{"compound": "Ca3PtGe3", "space_group": "C2/m", "method": "r2SCAN", "interband ε2 (3 eV)": 13, "interband ε2 (5 eV)": 7.0}
{"compound": "Fe4Al2C", "space_group": "I41/amd, tetragonal", "method": "r2SCAN", "interband ε2 (0.5 eV)": 56, "interband ε2 (0.75 eV)": 34, "interband ε2 (1 eV)": 31, "interband ε2 (1.25 eV)": 24, "interband ε2 (1.5 eV)": 23, "interband ε2 (2 eV)": 18}